Computed values

According to r2SCAN+rVV10, non-crystalline Al₂O₃–La₂O₃–SrO (59.1 mol% Al₂O₃, 22.7 mol% La₂O₃, 18.2 mol% SrO) (remark: a learned potential made the glass) has a vibrational entropy at 300 K of 2.19 k_B per atom and a zero-point energy (ZPE) of 77.1 meV atom⁻¹.